Simulation summary

PBEsol run on VMoP2 (P-3m1) finished: direction-averaged ρλ = 13.55 10⁻¹⁶ Ω m², basal-plane ρλ = 16.80 10⁻¹⁶ Ω m², ρλ along the c-axis = 9.775 10⁻¹⁶ Ω m², Poisson's ratio νH in the Hill approximation = 0.211, longitudinal sound velocity vl (polycrystalline) = 8.061 km s⁻¹, aggregate shear-wave velocity VS = 4.876 km s⁻¹
PBEsol run on Sn₂YMg (P4/mmm, #123) finished: direction-averaged ρλ = 10.96 10⁻¹⁶ Ω m², basal-plane ρλ = 9.950 10⁻¹⁶ Ω m², ρλ along the c-axis = 13.77 10⁻¹⁶ Ω m², Poisson's ratio νH in the Hill approximation = 0.312, longitudinal sound velocity vl (polycrystalline) = 3.983 km s⁻¹, aggregate shear-wave velocity VS = 2.083 km s⁻¹